At the r2SCAN+rVV10 level, BInN2 (Pmm2) shows a unit cell volume (8 atoms) of 98.48 Å³.